Computed values

Crystal & Symmetry & Functional & ε2^inter(0.5 eV) & ε2^inter(0.75 eV) & ε2^inter(1 eV) & ε2^inter(1.25 eV) & ε2^inter(1.5 eV) & ε2^inter(2 eV) \\
\hline
Zr4SbAs2P & P-6m2, hexagonal & r2SCAN & 57 & 43 & 37 & 31 & 27 & 17 \\
MgNiP & P-62m & r2SCAN & 44 & 17 & 9.5 & 7.6 & 6.0 & 8.2 \\